Computed values

KPt2Se3 (space group R-3m, no. 166) by PBE → total magnetization 0.00 μB per formula unit